Simulation summary

Formula; Symmetry; System; Theory; Remark; Drift mobility along the a axis at 300 K [cm2/V·s]; c-axis drift mobility (300 K) [cm2/V·s]
ilmenite-type zinc metatitanate; R-3; free holes; PBEsol on HSE06 bands; "Along at least one direction, the mobility isn't converged; The power factor isn't converged with the carriers' mesh of wavevectors"; 12; 12